Calculated properties

[r2SCAN+rVV10] TaN(001) (rock salt structure)–K(110) interface: Young contact angle θY = 0 deg, separation between the metal and substrate slabs = 2.78 Å
[r2SCAN+rVV10] N-terminated Ta2N(−12−11) (ε-Fe2N type)–Au(111) interface: Young contact angle θY = 11 deg, separation between the metal and substrate slabs = 1.73 Å